Computed values

DFT (r2SCAN) gives Rb3In3RuO8 (space group R-3m, #166) a nearest neighbours (Ru–O) of 2.05 Å, a nearest neighbours (In–O) of 2.19 Å and a nearest neighbours (Rb–O) of 2.84 Å. DFT (r2SCAN) predicts that Ag5SbS4 (space group Immm, #71) has a nearest neighbours (Ag–S) of 2.52 Å and a nearest neighbours (Sb–S) of 2.74 Å. r2SCAN+rVV10 predicts that Sn2SiSe4 (space group P21/c, #14) has a nearest neighbours (Si–Se) of 2.27 Å and a nearest neighbours (Sn–Se) of 2.77 Å. DFT (r2SCAN) gives SrMg4Ge2 (space group P42/mnm) a nearest neighbours (Mg–Ge) of 2.80 Å and a nearest neighbours (Sr–Ge) of 3.39 Å.